Calculated properties

Within r2SCAN, rhombohedral Bi3O3S (space group R-3, #148) is found to have an energy above the convex hull of 124 meV per atom, a cohesion energy of 3.54 eV per atom, an electronic DOS g(EF) of 0.25 per eV per atom, a bare electronic specific heat coefficient γ of 4.06 mJ/(mol K²), a ρ of 8.31 g cm⁻³ and an energy of formation including the spin-orbit interaction of -0.777 eV per atom.

tetragonal Sr2Ir3PtGa4 (space group P-4m2, #115) was studied in r2SCAN, where its energy above the convex hull equals 33 meV per atom, its cohesion energy equals 4.91 eV per atom, its electronic DOS g(EF) equals 0.37 per eV per atom, its bare electronic specific heat coefficient γ equals 8.7 mJ/(mol K²), its ρ equals 10.67 g cm⁻³ and its energy of formation including the spin-orbit interaction equals -0.684 eV per atom.

Within r2SCAN, monoclinic Sn5As4Se (space group C2/m, #12) is found to have an energy above the convex hull of 50 meV per atom, a cohesion energy of 3.13 eV per atom, an electronic DOS g(EF) of 0.44 per eV per atom, a bare electronic specific heat coefficient γ of 10.3 mJ/(mol K²), a ρ of 6.64 g cm⁻³ and an energy of formation including the spin-orbit interaction of -0.096 eV per atom.

Within r2SCAN, tetragonal Cu5ZnAl2 (space group P4/mmm, #123) is found to have an energy above the convex hull of 26 meV per atom, a cohesion energy of 3.70 eV per atom, an electronic DOS g(EF) of 0.23 per eV per atom, a bare electronic specific heat coefficient γ of 4.32 mJ/(mol K²) and a ρ of 7.34 g cm⁻³.

Within r2SCAN, monoclinic TaCo2B2 (space group P21/m, #11) is found to have an energy above the convex hull of 70 meV per atom, a cohesion energy of 6.39 eV per atom, an electronic DOS g(EF) of 0.45 per eV per atom, a bare electronic specific heat coefficient γ of 5.35 mJ/(mol K²), a ρ of 11.11 g cm⁻³ and an energy of formation including the spin-orbit interaction of -0.433 eV per atom.

Within r2SCAN, La3InSi (space group Fmm2) is found to have an energy above the convex hull of 0.0 meV per atom, a cohesion energy of 4.42 eV per atom, an electronic DOS g(EF) of 0.59 per eV per atom, a bare electronic specific heat coefficient γ of 6.95 mJ/(mol K²) and a ρ of 6.02 g cm⁻³.

Within r2SCAN, rhombohedral La4Mg (space group R-3m, #166) is found to have an energy above the convex hull of 56 meV per atom, a cohesion energy of 3.50 eV per atom, an electronic DOS g(EF) of 1.48 per eV per atom, a bare electronic specific heat coefficient γ of 17.45 mJ/(mol K²) and a ρ of 5.49 g cm⁻³.

EuRuSn3 (space group Pm-3n) was studied in r2SCAN, where its energy above the convex hull equals 0.0 meV per atom, its cohesion energy equals 4.13 eV per atom, its electronic DOS g(EF) equals 0.49 per eV per atom, its bare electronic specific heat coefficient γ equals 5.80 mJ/(mol K²), its ρ equals 8.66 g cm⁻³ and its energy of formation including the spin-orbit interaction equals -0.481 eV per atom.

Within r2SCAN, hexagonal La5MgIn3 (space group P63/mcm, #193) is found to have an energy above the convex hull of 40 meV per atom, a cohesion energy of 3.64 eV per atom, an electronic DOS g(EF) of 0.72 per eV per atom, a bare electronic specific heat coefficient γ of 15.30 mJ/(mol K²) and a ρ of 6.12 g cm⁻³.

Within r2SCAN, MgGa2Bi (space group P4/mmm) is found to have an energy above the convex hull of 201 meV per atom, a cohesion energy of 2.36 eV per atom, an electronic DOS g(EF) of 0.32 per eV per atom, a bare electronic specific heat coefficient γ of 3.00 mJ/(mol K²), a ρ of 6.81 g cm⁻³ and an energy of formation including the spin-orbit interaction of 0.075 eV per atom.

Within r²SCAN+rVV10, tetragonal La8Bi5As (space group I-4, #82) is found to have an energy above the convex hull of 35 meV per atom, a cohesion energy of 4.73 eV per atom, an electronic DOS g(EF) of 0.91 per eV per atom, a bare electronic specific heat coefficient γ of 30.0 mJ/(mol K²), a ρ of 8.00 g cm⁻³ and an energy of formation including the spin-orbit interaction of -1.170 eV per atom.

Sr4CaMg (space group C2/c) was studied in r2SCAN, where its energy above the convex hull equals 79 meV per atom, its cohesion energy equals 1.79 eV per atom, its electronic DOS g(EF) equals 1.07 per eV per atom, its bare electronic specific heat coefficient γ equals 15.06 mJ/(mol K²) and its ρ equals 2.29 g cm⁻³.

cubic Ta3Ru (space group Pm-3n, #223) was studied in r2SCAN, where its energy above the convex hull equals 15 meV per atom, its cohesion energy equals 7.84 eV per atom, its electronic DOS g(EF) equals 0.64 per eV per atom, its bare electronic specific heat coefficient γ equals 6.04 mJ/(mol K²), its ρ equals 15.8 g cm⁻³ and its energy of formation including the spin-orbit interaction equals -0.302 eV per atom.

Within r2SCAN, tetragonal RhAgZn2 (space group P4/mmm, #123) is found to have an energy above the convex hull of 36 meV per atom, a cohesion energy of 3.10 eV per atom, an electronic DOS g(EF) of 0.25 per eV per atom, a bare electronic specific heat coefficient γ of 2.40 mJ/(mol K²) and a ρ of 9.85 g cm⁻³.

V4AuC3 (space group P63/mmc) was studied in r2SCAN, where its energy above the convex hull equals 61 meV per atom, its cohesion energy equals 6.13 eV per atom, its electronic DOS g(EF) equals 0.56 per eV per atom, its bare electronic specific heat coefficient γ equals 10.56 mJ/(mol K²), its ρ equals 8.52 g cm⁻³ and its energy of formation including the spin-orbit interaction equals -0.518 eV per atom.

monoclinic Sr2Pd3Ge2 (space group C2/m, #12) was studied in r2SCAN, where its energy above the convex hull equals 52 meV per atom, its cohesion energy equals 4.09 eV per atom, its electronic DOS g(EF) equals 0.22 per eV per atom, its bare electronic specific heat coefficient γ equals 3.57 mJ/(mol K²) and its ρ equals 6.93 g cm⁻³.